First-principles data

crystal; symmetry; theory; absorption of a small sphere in water (400 to 700 nm) [μm²/μm³]; absorption of a small sphere in water (700 to 1350 nm) [μm²/μm³]
RuZr₆Te₂; P6̄2m; r2SCAN meta-GGA; 14; 4.2
TcTa; Pm3̄m; r2SCAN meta-GGA; 6.8; 2.7
YAu2ZnAl2; P-3m1; r2SCAN meta-GGA; 17; 4.7
Ca2Ru2Ga2C; C2/m; r2SCAN meta-GGA; 18; 6.1